Task: estimate the rVV10 result for Ge$_{2}$SSe in Pmn2$_{1}$.
Answer: volume of the conventional unit cell (8 atoms) 189.4 Å³